triclinic C$_{20}$H$_{24}$Cd$_{2}$Cl$_{4}$N$_{2}$O$_{4}$ (#2)
functional: r²SCAN+rVV10
bulk modulus: 12 GPa

Bi2Cu3O6 (R-3m)
functional: r²SCAN+U+rVV10
density: 7.15 g/cm³
energy above competing phases: 137 meV/atom

monoclinic Cs$_{3}$YTh$_{2}$S$_{6}$ (#12)
functional: r²SCAN+rVV10
states at Fermi level with spin-orbit coupling: 0.49 per eV per atom

rhombohedral K$_{3}$Bi$_{3}$PuS$_{8}$ (#166)
functional: r²SCAN+rVV10
field gradient Vzz (K): -1.57 ×10²¹ V/m²
field gradient's asymmetry (K): 0.26
quadrupole coupling size (K): 2.29 MHz
highest NQR line (K): 1.16 MHz
field gradient Vzz (Bi): 5.11 ×10²¹ V/m²
field gradient's asymmetry (Bi): 0.95

tetragonal SnTe$_{3}$ (#129), (1 0 0) slab, 6.6 Å thick
functional: DFT-r2SCAN
surface energy: 0.25 J/m2

trigonal UB$_{12}$H$_{12}$ (#159)
functional: DFT-r2SCAN
formation energy: -0.26 eV/atom

tetragonal LaAg$_{4}$Al$_{2}$ (#139)
functional: DFT-r2SCAN
permittivity at 633 nm (ε1): -1.5
permittivity at 633 nm (ε2): 23

triclinic C$_{24}$H$_{36}$N$_{2}$O$_{4}$S$_{2}$ (#2)
functional: r²SCAN+rVV10
mean Bader charge (C): 0.03 e
mean Bader charge (H): 0.03 e
mean Bader charge (O): -1.39 e
mean Bader charge (N): -1.38 e
mean Bader charge (S): 3.18 e